Simulation summary

Calculations on In3Ga3Se2Te4 in #8 with PBE+D3(BJ) yield a cell volume V (Z = 2) of 743.9 Å³.
With PET-OMat-S (machine-learned potential), we obtain for V4Ni4SnSi3 in P-43m a unit-cell volume (12 atoms) of 173.4 Å³ and a volume per atom of 14.45 Å³.
Calculations on C9H8N12O8 in #2 with r²SCAN+rVV10 yield a cell volume V of 749.6 Å³ and a number of atoms in the cell of 74.
With DFT (r2SCAN), we obtain for Mg2Rh3Ga in Cmmm a unit cell volume of 170.4 Å³ and a number of atoms in the cell of 12.
Calculations on Sr20Au7ScO32 in #121 with r²SCANh yield a unit cell volume (120 atoms) of 1800 Å³.
With MS0, we obtain for Cd3Cu in P4/mmm a volume of the unit cell of 72.71 Å³ and a number of formula units Z of 1.
With DFT (r2SCAN), we obtain for BaCa2Ag4 in #71 a cell volume V (Z = 2) of 392.7 Å³.
Calculations on ScSb3Ga4O12 in #3 with hybrid DFT (HSE06) yield a cell volume V (20 atoms) of 261.6 Å³.
With DFT (r2SCAN), we obtain for K2ZnSe2 in Ibam a cell volume (20 atoms) of 588.2 Å³.
Calculations on bcc Ti with PET-OMat-S (machine-learned potential) yield a cell volume V of 34.48 Å³ and a number of atoms in the cell of 2.
With DFT (PBEsol), we obtain for W5Mo3 in P4/mmm a unit cell volume (8 atoms) of 124.4 Å³.
Calculations on K2S in #194 with r²SCAN+rVV10 yield a unit-cell volume of 165.5 Å³, a number of formula units Z of 2 and a volume per atom of 27.59 Å³.
With r²SCAN+D4, we obtain for BaAs2O4 in #166 a unit cell volume (hexagonal axes) of 353.4 Å³ and a number of atoms in the cell of 21.
Calculations on Zr2PdBi3 in P-4m2 with PET-MAD-S 1.6 (machine-learned potential) yield a unit cell volume of 145.8 Å³ and a number of atoms in the cell of 6.
With r²SCAN+U, we obtain for Ag2Fe2ZrO5 in P-1 a unit-cell volume of 980.0 Å³, a number of formula units Z of 8 and a volume per atom of 12.25 Å³.
With r²SCAN+U, we obtain for NaFePt2O6 in P21/m a unit cell volume of 266.2 Å³, a number of atoms in the cell of 20 and a volume per atom of 13.31 Å³.